Calculated properties

| Formula | Space group | Method | Conventional cell volume [Å³] | Number of formula units Z |
|---|---|---|---|---|
| CsGdO2 | P63/mmc | GGA-PBEsol | 148.4 | 2 |